Crystal	Symmetry	Method	Result
monoclinic SnAu6CuBa2	C2/m	r2SCAN	interband ε2 at 0.5 eV 65; interband ε2 at 0.75 eV 39; interband ε2 at 1 eV 29; interband ε2 at 1.25 eV 24; interband ε2 at 1.5 eV 18; interband ε2 at 2 eV 15
orthorhombic I	Immm	r2SCAN+rVV10	interband ε2 at 3 eV 0.04; interband ε2 at 5 eV 0.01
Sr2GaBiP	P21/m	r2SCAN+rVV10	interband ε2 at 0.5 eV 8.0; interband ε2 at 0.75 eV 2.4; interband ε2 at 1 eV 4.9; interband ε2 at 1.25 eV 6.2; interband ε2 at 1.5 eV 6.5; interband ε2 at 2 eV 7.7
hexagonal NiZr6Si2	P-62m	r2SCAN	interband ε2 at 0.5 eV 74; interband ε2 at 0.75 eV 43; interband ε2 at 1 eV 32; interband ε2 at 1.25 eV 29; interband ε2 at 1.5 eV 29; interband ε2 at 2 eV 19
rhombohedral Zn2Pd3Li3	R3m	r2SCAN	interband ε2 at 0.5 eV 143; interband ε2 at 0.75 eV 57; interband ε2 at 1 eV 25; interband ε2 at 1.25 eV 14; interband ε2 at 1.5 eV 9.6; interband ε2 at 2 eV 10
trigonal Zn10Au6Pt	P-31m	r2SCAN	interband ε2 at 0.5 eV 144; interband ε2 at 0.75 eV 77; interband ε2 at 1 eV 44; interband ε2 at 1.25 eV 33; interband ε2 at 1.5 eV 27; interband ε2 at 2 eV 17
CrRh8	I4/mmm	r2SCAN	interband ε2 at 0.5 eV 145; interband ε2 at 0.75 eV 95; interband ε2 at 1 eV 65; interband ε2 at 1.25 eV 55; interband ε2 at 1.5 eV 49; interband ε2 at 2 eV 30
Ca5PtAu2	Pbam	r2SCAN	interband ε2 at 0.5 eV 55; interband ε2 at 0.75 eV 39; interband ε2 at 1 eV 33; interband ε2 at 1.25 eV 29; interband ε2 at 1.5 eV 21; interband ε2 at 2 eV 11
orthorhombic Ru6Zr5Sc	Cmmm	r2SCAN	interband ε2 at 0.5 eV 17; interband ε2 at 0.75 eV 23; interband ε2 at 1 eV 21; interband ε2 at 1.25 eV 23; interband ε2 at 1.5 eV 26; interband ε2 at 2 eV 23
tetragonal NiSr3Ba	I4mm	r2SCAN+rVV10	interband ε2 at 0.5 eV 49; interband ε2 at 0.75 eV 45; interband ε2 at 1 eV 30; interband ε2 at 1.25 eV 21; interband ε2 at 1.5 eV 16; interband ε2 at 2 eV 11
cubic VFe2Ge	Fm-3m	r2SCAN	interband ε2 at 3 eV 22; interband ε2 at 5 eV 10
tetragonal V3P	I-4	r2SCAN	interband ε2 at 0.5 eV 100; interband ε2 at 0.75 eV 72; interband ε2 at 1 eV 49; interband ε2 at 1.25 eV 42; interband ε2 at 1.5 eV 36; interband ε2 at 2 eV 31
orthorhombic Al4Ga4Mg3	Immm	r2SCAN	interband ε2 at 3 eV 17; interband ε2 at 5 eV 3.1
tetragonal Sn3Pd4ScBa2	P-4m2	r2SCAN	interband ε2 at 3 eV 7.1; interband ε2 at 5 eV 6.1
Ca2RhPt4Ge3	P-4m2	r2SCAN	interband ε2 at 0.5 eV 104; interband ε2 at 0.75 eV 44; interband ε2 at 1 eV 33; interband ε2 at 1.25 eV 25; interband ε2 at 1.5 eV 26; interband ε2 at 2 eV 17
rhombohedral Zn2Mg2SrSi2	R-3m	r2SCAN	interband ε2 at 3 eV 27; interband ε2 at 5 eV 6.2
orthorhombic Pt5Pd2Ti	Pbam	r2SCAN	interband ε2 at 3 eV 16; interband ε2 at 5 eV 5.6
monoclinic Rh2PaCa2	C2/c	r2SCAN	interband ε2 at 3 eV 14; interband ε2 at 5 eV 7.1
Sr3Au4Ga4	Immm	r2SCAN	interband ε2 at 0.5 eV 89; interband ε2 at 0.75 eV 54; interband ε2 at 1 eV 36; interband ε2 at 1.25 eV 27; interband ε2 at 1.5 eV 20; interband ε2 at 2 eV 13
orthorhombic AlHfSi	Cmcm	r2SCAN	interband ε2 at 3 eV 21; interband ε2 at 5 eV 14
Pd5PbSi	P4/mmm	r2SCAN	interband ε2 at 0.5 eV 23; interband ε2 at 0.75 eV 67; interband ε2 at 1 eV 61; interband ε2 at 1.25 eV 50; interband ε2 at 1.5 eV 42; interband ε2 at 2 eV 21
orthorhombic Al2Nb3Ti3	Pmmm	r2SCAN	interband ε2 at 3 eV 18; interband ε2 at 5 eV 8.1
orthorhombic CuPd2Ca2	Immm	r2SCAN	interband ε2 at 0.5 eV 34; interband ε2 at 0.75 eV 35; interband ε2 at 1 eV 23; interband ε2 at 1.25 eV 13; interband ε2 at 1.5 eV 12; interband ε2 at 2 eV 10
monoclinic Bi2Pd3Ca2	C2/m	r2SCAN	interband ε2 at 0.5 eV 34; interband ε2 at 0.75 eV 37; interband ε2 at 1 eV 32; interband ε2 at 1.25 eV 20; interband ε2 at 1.5 eV 15; interband ε2 at 2 eV 13